Calculated properties

Q: What does the study of adsorption in the RPA (on RPBE's orbitals and structures) give for a (0 0 1)-oriented surface of Pd₂PbBi (Cm)?
A: The energy of CO on one atom less that at its best other site, in the RPA is -0.20 eV and the energy of H on one atom less that at its best other site, in the RPA is 0.19 eV.

Task: estimate the r2SCAN+D4+SOC result for Li substituting for Ga in SC16 GaAs (Pa-3) (1 in 32) (remark: doubtful: it includes the strain energy of another functional's geometry).
Answer: substitution energy 0.44 eV

Q: What does r2SCAN meta-GGA give for CoNiZn4 (Cmmm)?
A: The field gradient Vzz (Co) is 4.09 ×10²¹ V/m², the field gradient's asymmetry (Co) is 0.75, the quadrupole coupling size (Co) is 41.5 MHz, the highest NQR line (Co) is 8.36 MHz, the field gradient Vzz (Ni) is -3.26 ×10²¹ V/m² and the field gradient's asymmetry (Ni) is 0.52.

Task: estimate the r2SCAN meta-GGA result for a (112̄1)-oriented surface of Cr₂N (P3̄1m) (top layer half a plane of N, then 3 Cr).
Answer: outer atoms move out from slab middle (N) -0.25 Å

Q: What does r2SCAN meta-GGA give for ThMgIr₄ (F4̄3m)?
A: The interband ε2 (3 eV) is 11 and the interband ε2 (5 eV) is 11.

Q: What does r2SCAN+rVV10 give for RaYAgS₃ (C2/m)?
A: The electron effective mass is 0.48 electron masses.

Task: estimate the r2SCAN+rVV10 result for a (1 0 1)-oriented surface of CsI₄ (P2₁/c).
Answer: surface energy 0.17 J/m²

Task: estimate the r2SCAN+U result for olivine-type NiPO₄ (T = 300 K).
Answer: median free path (heat carriers) 33 nm, median speed (heat carriers) 3.5 km/s and median lifetime (heat carriers) 8.9 ps

Q: What does r2SCAN meta-GGA give for a (1 1 0)-oriented surface of SrPdO₃ (C222₁) (top layer Sr, then O)?
A: The filled surface states above valence top is 0.18 eV and the tensile surface stress averaged over directions is 0.0 N/m.

Task: estimate the DFT (PBEsol) result for Ta₂Nb₃C₂N₃ (P6̄m2).
Answer: lowest optical phonon at the zone centre (negative if imaginary) 78.75 cm⁻¹, resistivity from phonons at 300 K (in the basal plane) 20.45 μΩ cm, resistivity from phonons at 300 K (along c) 165.5 μΩ cm, electron-phonon coupling constant λ 0.382 and electrons' mean free path at 300 K 5.468 nm

Task: estimate the r2SCAN with HSE06 band edges result for Cd-site In in CdGeAsP (Cc) (remark: further charges may be stable).
Answer: transition level above valence band (+1/0) 1.02 eV and transition level below conduction band (+1/0) 0.01 eV

Q: What does r2SCAN meta-GGA give for Zr₂Co₃Zn (R3̄m)?
A: The permittivity at 633 nm (ε1) is -2.4 and the permittivity at 633 nm (ε2) is 24.

Q: What does r2SCAN meta-GGA give for La4PdZn (P4/mcc) (remark: doubtful: it includes the strain energy of another functional's geometry)?
A: The formation energy is -0.33 eV per atom.

Q: What does r2SCAN meta-GGA give for Y₂Cu₂Al (Immm)?
A: The mean Bader basin volume (Y) is 17.1 Å³, the mean Bader basin volume (Cu) is 22.9 Å³ and the mean Bader basin volume (Al) is 20.0 Å³.

Q: What does r2SCAN meta-GGA give for Sc₆In₂O (Fm3̄m)?
A: The field gradient Vzz (Sc) is -2.56 ×10²¹ V/m², the field gradient's asymmetry (Sc) is 0.00, the quadrupole coupling size (Sc) is 13.6 MHz, the highest NQR line (Sc) is 2.91 MHz, the field gradient Vzz (In) is 0.00 ×10²¹ V/m² and the field gradient Vzz (O) is 0.00 ×10²¹ V/m².

Task: estimate the r2SCAN meta-GGA result for rhombohedral Ca₃SiO₅ (R3m).
Answer: formation energy -3.24 eV per atom
As measured, it has a formation enthalpy of -700.6 kcal/mol (hatrurite).

Task: estimate the r2SCAN meta-GGA result for Ti₅Sn₃P (P6₃/mcm).
Answer: unscreened plasma energy of free electrons 2.41 eV, least unscreened plasma energy over polarisations 2.08 eV, lowest plasmon 17.20 eV, plasmonic quality −ε1/ε2 at 633 nm 0.04, sunlight absorbed by an opaque piece 47 % and daylight through a 10 nm film 30 %

Task: estimate the r2SCAN+rVV10 result for a (0 0 1)-oriented surface of Bi₂Mo₃Te₃ (P2₁/m).
Answer: surface energy 0.22 J/m²

Q: What does r2SCAN+rVV10 give for Tl₂HgSnBr₄ (C2/m)?
A: The electrons per atom (filled shells, Tl 6s) is 2.0, the band centre from the valence band top (filled shells, Tl 6s) is -4.21 eV, the electrons per atom (filled shells, Tl 6p) is 1.0, the electrons per atom (filled shells, Hg 5d) is 10, the band centre from the valence band top (filled shells, Hg 5d) is -5.41 eV and the electrons per atom (filled shells, Sn 5s) is 2.0.

Q: What does r2SCAN meta-GGA give for a (0 0 1)-oriented surface of Sr₃Ru₂O₇ (I4/mmm) (top layer O, then Sr)?
A: The tensile surface stress averaged over directions is 1.2 N/m.

Task: estimate the r2SCAN meta-GGA result for Ir₂AgZn₃ (Cmmm).
Answer: plasma frequency 4.89 eV, rms Fermi velocity 8.49 ×10⁵ m/s, resistivity times mean free path 19.0 ×10⁻¹⁶ Ω m², lowest plasma frequency 4.41 eV, highest plasma frequency 5.40 eV and resistivity times mean free path along best axis 16.0 ×10⁻¹⁶ Ω m²

Q: What does HISS give for a (1 0 1)-oriented surface of Ti₃Nb₂Ru₅ (P4/mmm) (6.0 Å thick film)?
A: The work function is 3.88 eV.

Task: estimate the r2SCAN+rVV10 result for NpOCl2 (Immm).
Answer: energy above hull 70 meV/atom, cohesive energy 5.30 eV/atom, density 5.65 g/cm³ and formation energy with spin-orbit coupling -2.703 eV/atom
As measured, NpOCl2 (Pbam) has a formation enthalpy of -245.8 kcal/mol, or -2.665 eV/atom (298 K).

Task: estimate the r2SCAN meta-GGA result for CoNiZnAl (F4̄3m).
Answer: nearest neighbours (Co–Al) 2.47 Å, nearest neighbours (Co–Zn) 2.47 Å and nearest neighbours (Ni–Zn) 2.47 Å